Computed values

Task: estimate the rev-vdW-DF2 result for Cl (I4/mmm, no. 139).
Answer: D(E) averaged from about 0.2 eV below to about 0.2 eV above E$_{F}$ 0.447 states/eV per atom and average band velocity magnitude at E$_{F}$ 11.20 10⁵ m/s

Task: estimate the DFT (r2SCAN) result for MgPt$_{9}$Ga$_{2}$ (P4/mmm, no. 123).
Answer: CIELAB lightness L* 83, a* -4, b* coordinate in CIELAB colour space -2 and chroma (C*$_{ab}$) 4